formula  space group  measured  functional  remark  result
a-Ge0.41Te0.24Se0.05S0.3  -  -  r²SCAN+rVV10  a learned potential made the glass  density 4.316 g/cm³; Young's modulus 24.815 GPa; mean coordination 2.797; mean bond length 2.444 Å; formation energy -0.111 eV/atom
tetragonal barium gadolinium oxide (BaGdO)  P4/nmm  -  DFT (r2SCAN)  -  density 4.93 g/cm³; cohesive energy 4.97 eV/atom; states at Fermi level 0.51 per eV per atom
orthorhombic intermetallic CoOs3  Pmmm  -  DFT (r2SCAN)  -  density 19.04 g/cm³; energy above competing phases 474 meV/atom; cohesive energy 6.80 eV/atom; states at Fermi level 0.86 per eV per atom
a-Hf0.75Ta0.2La0.05O2.08  -  -  r²SCAN+rVV10  a learned potential made the glass  density 9.00 g/cm³
tetragonal Sc2Y2SrSi2S  P4/nmm  -  DFT (r2SCAN)  -  density 3.82 g/cm³; energy above competing phases 29 meV/atom; cohesive energy 4.94 eV/atom; states at Fermi level 0.57 per eV per atom
Cd2HgZnSe4  Pm  -  DFT (r2SCAN)  -  density 6.101 g/cm³; mean distance to the nearest neighbour 2.563 Å; lattice constant a 6.986 Å; lattice constant b 4.252 Å; lattice constant c 7.393 Å; β of the conventional cell 90.00 °
a-Ge0.75Nb0.18Bi0.07O2.06  -  -  r²SCAN+rVV10  a learned potential made the glass; the cells have voids  density 3.99 g/cm³
tetragonal iridium palladium silicide (IrPd5Si3)  I-4m2  -  DFT (r2SCAN)  -  density 9.855 g/cm³; mean distance to the nearest neighbour 2.433 Å; lattice constant a 4.008 Å; lattice constant c 16.96 Å; mean distance from the Ir site to its 4 nearest neighbours 2.410 Å
CsBiF6  R-3  -  r²SCAN+rVV10  -  density 5.34 g/cm³; energy above competing phases -123 meV/atom; cohesive energy 3.53 eV/atom
orthorhombic intermetallic Ta3NbW2Cu2  Pmm2  -  DFT (r2SCAN)  -  density 14.72 g/cm³; mean distance to the nearest neighbour 2.738 Å; lattice constant a 3.250 Å; lattice constant b 6.516 Å; lattice constant c 6.020 Å; mean distance from the Cu site to its 8 nearest neighbours 2.740 Å
WOI2  R-3  -  r²SCAN+rVV10  -  density 6.56 g/cm³; energy above competing phases 124 meV/atom; cohesive energy 4.34 eV/atom; states at Fermi level 0.52 per eV per atom
a-Ta0.6La0.23Al0.17O2.1  -  -  r²SCAN+rVV10  a learned potential made the glass  density 7.00 g/cm³
tetragonal erbium iron gallium carbide (ErFe2Ga2C)  P4/mmm  -  DFT (r2SCAN)  -  density 8.61 g/cm³; energy above competing phases 95 meV/atom; states at Fermi level 0.50 per eV per atom
monoclinic zirconium silver silicide (ZrAg3Si)  C2/m  -  DFT (r2SCAN)  -  density 8.40 g/cm³; energy above competing phases 40 meV/atom; cohesive energy 4.15 eV/atom; states at Fermi level 0.30 per eV per atom
monoclinic thorium gold phosphide (ThAu2P2)  C2/m  -  DFT (r2SCAN)  -  density 11.03 g/cm³; cohesive energy 4.66 eV/atom; states at Fermi level 0.029 per eV per atom
monoclinic niobium vanadium oxide (Nb2VO4)  C2/m  -  r²SCAN+U  -  density 6.04 g/cm³; states at Fermi level 0.117 per eV per atom
Rh3Pb2S2  R-3m  density 9.74 g/cm³ (rhodplumsite)  DFT (r2SCAN)  -  density 9.77 g/cm³; energy above competing phases -54 meV/atom; states at Fermi level 0.49 per eV per atom
tetragonal barium palladium indium antimonide (Ba2Pd3InSb4)  P-4m2  -  r²SCAN+rVV10  -  density 7.81 g/cm³
cubic intermetallic LiWRu2  Fm-3m  -  DFT (r2SCAN)  -  density 12.07 g/cm³; energy above competing phases -22 meV/atom; cohesive energy 5.59 eV/atom; states at Fermi level 0.67 per eV per atom
trigonal sodium aluminum tantalum nitride (NaAl2TaN4)  P-3m1  -  r²SCAN+rVV10  -  density 5.75 g/cm³; energy above competing phases 122 meV/atom; cohesive energy 5.82 eV/atom
cubic intermetallic ScAg2Ga  Fm-3m  -  DFT (r2SCAN)  -  density 7.82 g/cm³; energy above competing phases 69 meV/atom; cohesive energy 3.44 eV/atom; states at Fermi level 0.35 per eV per atom
Cu7ZnO6  C2/m  -  r²SCAN+U  -  density 5.95 g/cm³
triclinic intermetallic Sc10CoRu  P-1  -  DFT (PBEsol)  -  density 4.029 g/cm³; mean distance to the nearest neighbour 2.746 Å; lattice constant a 5.729 Å; lattice constant b 6.509 Å; lattice constant c 7.698 Å; mean distance from the Co site to its 8 nearest neighbours 2.696 Å
a-Al0.39Ta0.36Ti0.25O1.98  -  -  r²SCAN+rVV10  a learned potential made the glass  density 5.435 g/cm³; Young's modulus 112 GPa; mean coordination of the cations 5.14; mean bond length 1.900 Å; formation energy -3.14 eV/atom
trigonal lead nickel fluoride (Pb2NiF6)  P-3  -  r²SCAN+U+rVV10  -  density 8.19 g/cm³; energy above competing phases 24 meV/atom
a-Ti-Si (40 at.% Si, balance Ti)  -  -  DFT (r2SCAN)  a learned potential made the glass  density 4.27 g/cm³
amorphous Ge51Ti49 oxide  -  -  r²SCAN+rVV10  a learned potential made the glass  density 3.84 g/cm³
monoclinic aluminum ruthenium oxide (Al2RuO5)  C2/c  -  r²SCAN+U  -  density 5.12 g/cm³; energy above competing phases 48 meV/atom
orthorhombic intermetallic La2Zn7Ag  Amm2  -  DFT (r2SCAN)  -  density 7.069 g/cm³; mean distance to the nearest neighbour 2.672 Å; lattice constant a 6.093 Å; lattice constant b 6.260 Å; lattice constant c 10.39 Å; mean distance from Zn to its 5 nearest neighbours 2.586 Å
a-Hf0.57La0.23Sr0.11Si0.09O1.78  -  -  r²SCAN+rVV10  a learned potential made the glass  density 7.47 g/cm³
orthorhombic thorium ruthenium silicide (Th2RuSi3)  Imm2  -  DFT (r2SCAN)  -  density 8.73 g/cm³; energy above competing phases 57 meV/atom; cohesive energy 6.17 eV/atom; states at Fermi level 0.45 per eV per atom